Computed values

InSnO2 in R-3m, no. 166 | r²SCAN | energy above the convex hull: 107 meV/atom | crystal binding energy relative to isolated atoms: 4.24 eV atom⁻¹ | DOS at the Fermi level: 0.12 per eV per atom | γ_band: 1.12 mJ/(mol K²) | ρ: 6.98 g/cm3 | ΔH_f (incl. SOC): -1.394 eV atom⁻¹